First-principles data

We ran vdW-DF on RhCoAl in Fmmm (remark: another spin order may be lower) and found that its magnetic moment per formula unit is 1.73 μB.
When BaMgBeAl2N4 in P42/m is calculated with r2SCAN meta-GGA, the magnetic moment per formula unit is 0.00 μB.
We ran r2SCAN meta-GGA on LiAlW2Si3N8 in P21/m and found that its magnetic moment per formula unit is 0.00 μB.
When Y4Co4InGa in C2 is calculated with MS-B86bl (remark: another spin order may be lower), the magnetic moment per formula unit is 1.62 μB.
We ran r2SCAN meta-GGA on Li3AgTe2 in I-42d and found that its magnetic moment per formula unit is 0.00 μB.
We ran r2SCAN+rVV10 on TlHg3SbTe5 in R-3m and found that its magnetic moment per formula unit is 0.00 μB.
When MgTi2O4 in I4/mmm is calculated with DFT (PBEsol) (remark: another spin order may be lower), the magnetic moment per formula unit is 1.99 μB.
When Co3CuAl4 in Pmmm is calculated with DFT (PBEsol), the magnetic moment per formula unit is 0.44 μB.
We ran PW91 on WMn in Cmmm (remark: another spin order may be lower) and found that its magnetic moment per formula unit is 1.21 μB.
We ran r2SCAN meta-GGA on Mn3Co4Ge2 in P-3m1 (remark: another spin order may be lower) and found that its magnetic moment per formula unit is 14.87 μB.
We ran r2SCAN meta-GGA on NbFe2Ni8Ga5 in P4/mmm and found that its magnetic moment per formula unit is 0.00 μB.
When Fe2PdZn in P4/mmm is calculated with rVV10 (remark: not the ground state), the magnetic moment per formula unit is 0.00 μB.
When NiPtBe2 in Fm-3m is calculated with DFT (PBE), the magnetic moment per formula unit is 0.00 μB.
When AgCd3 in Pm-3m is calculated with r2SCAN meta-GGA, the magnetic moment per formula unit is 0.00 μB.
We ran DFT (PBEsol) on Eu2Ti2O5 in P4/mmm (remark: another spin order may be lower) and found that its magnetic moment per formula unit is 13.72 μB.
We ran r2SCAN meta-GGA on NaPrO2 in I41/amd (remark: 4f moments left out) and found that its magnetic moment per formula unit is 0.00 μB.
When K2S2O6 in P321 is calculated with r2SCAN meta-GGA, the magnetic moment per formula unit is 0.00 μB.
We ran r2SCAN meta-GGA on Mn3Ir5 in Cmmm and found that its magnetic moment per formula unit is 2.05 μB.
When BaAlBO4 in Pna21 is calculated with r2SCAN meta-GGA, the magnetic moment per formula unit is 0.00 μB.
When BaSrPb2O6 in Pmn21 is calculated with r2SCAN meta-GGA, the magnetic moment per formula unit is 0.00 μB.
We ran r2SCAN meta-GGA on Cs2TiS3 in Cmcm and found that its magnetic moment per formula unit is 0.00 μB.
We ran DFT (PBE) on TiAgGa2 in Fm-3m (remark: another spin order may be lower) and found that its magnetic moment per formula unit is 0.92 μB.
When SmEr9Bi2Pt2Sn7Ge3O42 in P-3m1 is calculated with r2SCAN meta-GGA (remark: 4f moments left out), the magnetic moment per formula unit is 0.00 μB.
When CuSi in P63/mmc is calculated with r2SCAN meta-GGA, the magnetic moment per formula unit is 0.00 μB.
We ran HSE06 hybrid DFT on BaNiZnBr6 in P312 (remark: another spin order may be lower) and found that its magnetic moment per formula unit is 2.00 μB.
When LiMgCl3 in C2/m is calculated with r2SCAN+rVV10, the magnetic moment per formula unit is 0.00 μB.
We ran r2SCAN meta-GGA on Ti9O4N7 in P-3m1 and found that its magnetic moment per formula unit is 0.00 μB.
When Ca3Ga2As4 in C2/c is calculated with r2SCAN meta-GGA, the magnetic moment per formula unit is 0.00 μB.
When Mg2BeP2 in I-42d is calculated with HSE06 hybrid DFT, the magnetic moment per formula unit is 0.00 μB.
We ran r2SCAN meta-GGA on Ti4Au6N3 in R-3m and found that its magnetic moment per formula unit is 0.00 μB.
We ran DFT (PBEsol) on Heusler Ni2MnSn and found that its magnetic moment per formula unit is 4.06 μB.
When PbCeBr6 in P-31c is calculated with r2SCAN+rVV10, the magnetic moment per formula unit is 0.00 μB.